Computed values

When tetragonal CuAlSnSe4 in I-4 is calculated with HSE06 with spin–orbit coupling, the intrinsic σ/τ along the a axis at 900 K is 0.00049 ×10¹⁸ per Ω m s and the σcc/τ at zero doping and T = 900 K is 0.00031 ×10¹⁸ per Ω m s.
When monoclinic C11H13N5O4 in P21 is calculated with r²SCAN+rVV10, the ⟨V_Bader⟩(C) is 7.2 Å^3, the ⟨V_Bader⟩(H) is 5.1 Å^3, the ⟨V_Bader⟩(O) is 14.8 Å^3 and the ⟨V_Bader⟩(N) is 15.8 Å^3.